Computed values

formula & symmetry & functional & result \\
\hline
orthorhombic ZnTlSb & Pnma & r²SCAN+rVV10 & energy above hull (E_hull) 0.0 meV/atom; E_coh per atom 2.34 eV/atom; volumetric mass density 8.56 g/cm³; formation energy E_f calculated with spin–orbit coupling (SOC) -0.037 eV/atom \\
rhombohedral Rb3K5Br8 & R-3m & r²SCAN+rVV10 & energy above hull (E_hull) 4 meV/atom; E_coh per atom 3.16 eV/atom; volumetric mass density 3.07 g/cm³ \\
monoclinic Rb2C2O4 & P21/c & DFT-r2SCAN & energy above hull (E_hull) 31 meV/atom; E_coh per atom 5.17 eV/atom; volumetric mass density 3.21 g/cm³ \\
C10H22PPt & P-1 & r²SCAN+rVV10 & energy above hull (E_hull) 97 meV/atom; E_coh per atom 4.21 eV/atom; volumetric mass density 2.13 g/cm³; formation energy E_f calculated with spin–orbit coupling (SOC) -0.147 eV/atom \\